Simulation summary

HSE06 predicts that InGe2Te3 (P-3m1) has an electronic DOS in a window of about ±0.2 eV centered on the Fermi energy of 0.267 states/eV per atom. r²SCAN+rVV10 shifted to the HSE06 gap gives triclinic In$_2$GaCl$_3$ (P$\bar{1}$, triclinic) a n(589 nm) at 45° from the a axis of 2.57, a refractive index at 589 nm for light polarized at 38° to b of 2.83 and an index of refraction at 589 nm along another principal axis inclined at 45° to a of 3.10. r2SCAN gives hexagonal Ti$_5$BSb$_3$ (P6$_3$/mcm, hexagonal) a Re(ε) at 633 nm of 4.1 and an Im(ε) at 633 nm of 21. LDA gives Hf3Zr2TiSn2 (Fmmm) an electronic DOS in a window of about ±0.4 eV centered on the Fermi energy of 1.155 states/eV per atom and a ΔH$_{mix}$ relative to Zr$_5$TiSn$_2$ (I4/mmm) and Hf$_5$TiSn$_2$ (I4/mmm) of 1.472 meV atom⁻¹. HSE06 predicts that orthorhombic ordered In$_{0.5}$Ga$_{0.5}$Cl$_2$ (Pnma, orthorhombic) has a theoretical VBM–CBM gap of 4.47 eV. r²SCAN+rVV10 gives glassy C$_{80}$H$_{20}$ (2.219 g/cc) (remark: a learned potential made the glass) a Young's modulus (Y) of 251 GPa, an average coordination number of 3.24, a bond length averaged over all bonds of 1.446 Å, a formation energy of 0.373 eV atom⁻¹ and a hydrostatic pressure P of 6.7 GPa. HSE06 predicts that trigonal YFePoO$_6$ (P$\bar{3}$1c, trigonal) has a highest Fe on-site moment magnitude within atom-centered spheres of 4.06 μ_B. r2SCAN predicts that cubic HfCo$_4$Ag (F$\bar{4}$3m, cubic) has a logarithmic volume derivative of the magnetic moment of 0.92 and an incompressibility K of 175 GPa. PBEsol gives trigonal CaZn$_2$As$_2$ (P$\bar{3}$m1, trigonal) a lowest ω$_{opt}$(Γ) (< 0 if imaginary) of 60.95 cm^-1, a mean phonon thermal conductivity κ$_{ph}$ at a temperature of 300 K of 4.497 W/m·K, a phonon thermal conductivity perpendicular to the c-axis at 300 K of 5.274 W/m·K, a c-axis lattice thermal conductivity at 300 K of 2.943 W/m·K and a mean phonon thermal conductivity κ$_{ph}$ at 300 K, excluding phonon-isotope scattering of 4.541 W/m·K. PBEsol+SOC gives cubic ZrIrCoAl (F$\bar{4}$3m, cubic) a magnetization M of 0.25 μB/atom. r²SCAN+rVV10 predicts that monoclinic Sn$_2$Se$_2$S (Pm, monoclinic) has a formation enthalpy of -0.46 eV atom⁻¹. r2SCAN predicts that rhombohedral Fr$_2$Cu$_3$ZrF$_{12}$ (R$\bar{3}$m, rhombohedral) has a shortest Cu–F bond length of 1.90 Å, a shortest Zr–F bond length of 2.02 Å and a shortest Fr–F bond length of 3.19 Å. r2SCAN predicts that cubic Cm (Fm$\bar{3}$m, cubic) has a L* of 82 and a CIELAB red-green coordinate a* of 0.00. r²SCAN+rVV10 predicts that Cs3La2PaS6 (C2/m) has a magnetization M of 0.00 μB/atom. r2SCAN predicts that tetragonal Y$_2$Cu$_4$GaSi$_3$ (P$\bar{4}$m2, tetragonal) has an unscreened plasma frequency of 4.97 eV, a v$_F$,rms of 7.08 ×10⁵ m/s, a product of resistivity and mean free path of 14.8 ×10⁻¹⁶ Ω m², an ω$_p$,min of 4.44 eV, a Drude plasma energy (maximum over directions) of 5.22 eV and a figure of merit ρλ along the optimal transport axis of 13.5 ×10⁻¹⁶ Ω m². r²SCAN+rVV10 gives Pm$\bar{3}$m ScPd$_3$ (111) on a R$\bar{3}$ calcium hexafluoroplatinate (01$\bar{1}$2) substrate (remark: this method failed a lab check: work of separation) a W$_{sep}$ of 2.62 J/m².